Calculated properties

At the r2SCAN+rVV10 level, K2Sb2Se5 (space group P-1, No. 2) shows a formation energy per atom of -0.6 eV/atom.
According to r2SCAN, ScRh6Ir (space group P4/mmm, No. 123) has an unscreened plasma frequency of 5.33 eV, a Fermi-surface rms average of vF of 4.01 ×10⁵ m/s, a ρ0λ product of 7.70 ×10⁻¹⁶ Ω m², a plasma frequency along the direction where it is lowest of 5.24 eV, a largest principal plasma frequency of 5.37 eV and a resistivity × MFP along the best axis of 7.17 ×10⁻¹⁶ Ω m².
According to r2SCAN with spin–orbit coupling, Y6MnBi2 (space group P-62m, No. 189) has a magneto-crystalline anisotropy energy density K_MCA of 0.16 MJ/m³, an anisotropy energy E_ani of 0.26 meV per magnetic atom and a spin magnetization of 0.06 T.
According to r2SCAN, cubic In2O3 (under biaxial strain of -1.5% in the (111) plane) has an ε(0) of 10.
At the r2SCAN+rVV10 level, HgGeMoBr6 (space group P4/nmm) shows a magnetic moment per atom of 0.0 μB per atom.
At the r2SCAN level, CuAuF4 (space group P-1, No. 2) shows a shear modulus μ of 17.5 GPa, a Young's modulus of 45.6 GPa, a Poisson's ratio ν of 0.30, a calculated density of 6.66 g/cm3, a bulk modulus of elasticity of 28.3 GPa and a universal elastic anisotropy index of 2.8.
At the r2SCAN level, Ni2InTe (space group Pbcm, No. 57) shows an optical dielectric constant (real part, 633 nm) of -3.3 and an imaginary permittivity ε″ at 633 nm of 17.
According to a dielectric-dependent hybrid with spin–orbit coupling, the junction between β-Al1.25In0.25Ga0.5O3 and β-(Al0.125Ga0.875)2O3, coherently strained to (001)-oriented β-Al1.25In0.25Ga0.5O3 (remark: this method failed a lab check: barrier for holes) has a valence band offset (β-Al1.25In0.25Ga0.5O3 relative to β-(Al0.125Ga0.875)2O3) of -0.182 eV.
According to r2SCAN, Li2In2SiS6 (space group Cc, No. 9) has a calculated density of 3.13 g/cm3, an E_hull (compound itself excluded from the hull) of -9 meV atom⁻¹ and a cohesive energy of 3.80 eV/atom. Experimentally, it has a density of 3.203 g/cm³ (monoclinic, calculated from X-ray cell).
According to PBEsol, Sr2H2BrI (space group P4mm, No. 99) has a softest optical mode frequency at q = 0 (negative if unstable) of 71.57 cm⁻¹, an average high-frequency dielectric constant of 4.346, a direction-averaged n(0) of 2.085 and a birefringence (ne − no) of 0.013.
At the r2SCAN+D3(BJ) level, TlGaSTe (space group P3m1, No. 156) (under biaxial strain of +1% in the (0001) plane) shows an average DOS within approximately ±0.2 eV of the Fermi level of 0.074 states/eV per atom, a strain energy per atom of 1.229 meV atom⁻¹ and an average in-plane stress (tensile positive) of 0.720 GPa.
According to r2SCAN+rVV10 with HSE06 band edges, P63/mmc Zr2InN(0001) on Cmcm InPO4(001) (remark: this method failed a lab check: a barrier's change between two metals on one substrate) has a barrier height ΦBn of 0.354 eV and a barrier height ΦBp of 4.17 eV.
At the PET-OMat-S (machine-learned potential) level, Mo4IrPt3 (space group Amm2, No. 38) shows a bulk modulus K of 269 GPa.
According to r2SCAN+U+rVV10, Rb2CuI2Cl2 (space group Cmce, No. 64) has a 3p-projected electron count per Cl site in the occupied bands of 5.6 and a Cl 3p-band center vs. VBM (occupied states) of -2.33 eV.
According to r2SCAN, Sr3Ag2In9 (space group Immm, No. 71) has a second-order elastic constant C11 of 87.1 GPa, a second-order elastic constant C12 of 41.1 GPa, a second-order elastic constant C13 of 23.0 GPa, a second-order elastic constant C22 of 70.2 GPa, a second-order elastic constant C23 of 25.4 GPa and a second-order elastic constant C33 of 82.7 GPa.
According to HSE06, Bi5SbO8S (space group P1, No. 1) (remark: doubtful: it includes the strain energy of another functional's geometry) has a mixing enthalpy with respect to R-3 Bi6O8S and R-3 Sb6O8S of -8.490 meV atom⁻¹.
At the r2SCAN+U level, K2FeO3 (space group C2/c, No. 15) shows a maximum sphere-projected spin moment of 3.12 μB.
According to LDA, Ba3PCl3 (space group Pm-3m, No. 221) has an average volume per atom of 35 Å3/atom.
According to r2SCAN+rVV10, amorphous (TiO2)0.795(La2O3)0.205 (remark: a learned potential made the glass) has a harmonic phonon specific heat at 500 K of 0.583 J g⁻¹ K⁻¹ and a harmonic phonon specific heat at 600 K of 0.602 J g⁻¹ K⁻¹.
At the PBEsol level, Be2Zn3S3Se2 (space group R3m, No. 160) shows a softest optical mode frequency at q = 0 (negative if unstable) of 47.12 cm⁻¹, an average high-frequency dielectric constant of 6.192, a mean phonon thermal conductivity κph at a temperature of 300 K of 18.32 W m-1 K-1, a lattice thermal conductivity κ⊥ (normal to c) at 300 K of 21.44 W m-1 K-1, a directionally averaged lattice thermal conductivity at 300 K without isotope scattering of 19.67 W m-1 K-1 and a direction-averaged n(0) of 2.488.
At the r2SCAN level, Ba2In2O5 (space group Pmm2, No. 25) (at T = 300 K) shows a median phonon MFP for thermal transport of 20 nm, a v_median of heat-carrying phonons of 2.5 km s⁻¹ and a median heat-carrier lifetime of 8.3 ps.
At the r2SCAN level, Cs3Rb2PuF9 (space group P-3m1, No. 164) shows an energy above the hull (EAH) of 54 meV atom⁻¹, a cohesive energy of 4.22 eV/atom, a calculated density of 4.31 g/cm3 and a formation energy per atom including spin-orbit coupling of -3.251 eV/atom.
At the r2SCAN level, MgLaSn (space group I4/mmm) shows a unit-cell parameter a of 4.581 Å, a lattice constant c of 16.57 Å, a calculated density of 5.384 g/cm3 and an average nearest-neighbor distance of 3.189 Å.
At the r2SCAN+U level, CdCoSnO4 (space group Imma, No. 74) shows an electron effective mass mn* (density of states) of 0.26 m_e, an effective density of states in the conduction band at 300 K of 3.3e+18 cm⁻³, an energy separation to the next conduction band of the same spin of 2.46 eV, a hole eff. mass of 2.5 m_e, a valence-band density-of-states effective mass of 5.1 m_e and a 300 K effective density of valence-band states NV of 2.9e+20 cm⁻³.
At the r2SCAN level, NbMoNi6 (space group Pmm2, No. 25) shows an optical dielectric constant (real part, 633 nm) of 8.0 and an imaginary permittivity ε″ at 633 nm of 40.
According to r2SCAN+rVV10, the P63/mmc RhTe(10-10)/P-3m1 HfS2(0001) interface (remark: this method failed a lab check: work of separation) has a work of separation W_sep of 0.26 J m⁻².
At the r2SCAN level, Pt3Cu2Au (space group P-3m1, No. 164) shows a mean net atomic charge of Pt from Bader analysis of -0.26 e, a mean net atomic charge of Cu from Bader analysis of 0.37 e and a mean net atomic charge of Au from Bader analysis of 0.04 e.
At the SCAN+rVV10 level, a nanosheet of W2O3I4 (space group C2/m, No. 12) (2 layers thick) shows a workfunction of 4.8 eV.
According to r2SCAN, Rb6ZrF12 (space group R-3, No. 148) has a mean net atomic charge of Rb from Bader analysis of 0.91 e, a mean net atomic charge of Zr from Bader analysis of 2.87 e and a mean net atomic charge of F from Bader analysis of -0.70 e.
According to r2SCAN+rVV10, the Cc Cu2GeSe3(010)/Fd-3m MgSc2S4(110) interface has a minimum distance across the interface d_min of 2.23 Å.
According to r2SCAN+rVV10, a dilute Ta solute in 2H-NbSe2 (space group P63/mmc) (remark: it replaces Nb; with a chemical potential of -2.67 eV for the replaced atom) has an enthalpy of dissolution of the solute from its elemental form of -2.47 eV.
According to r2SCAN with HSE06 band edges, a film of TaN on InAs(100) (remark: this method failed a lab check: a barrier's change between two contacts on one III–V crystal; this method failed a lab check: a barrier's change between two nitrides or other such compounds on Si or Ge) has a barrier height ΦBn of -0.0741 eV and a barrier height ΦBp of 0.323 eV.